Simulation summary

1. Y2InBiO7 (space group Ama2, no. 40): DFT-r2SCAN cell volume (Z = 4) 592.7 Å³, volume per atom 13.47 Å³